DFT results

| compound | symmetry | theory | result |
|---|---|---|---|
| Cu$_4$CsAs$_2$ | #166 | r²SCAN+rVV10 | unit-cell volume (hexagonal axes) 401.3 Å³; number of atoms in the cell 21 |
| HCl (hydrogen chloride) | #36 | r²SCAN+rVV10 | unit-cell volume (Z = 4) 144.0 Å³ |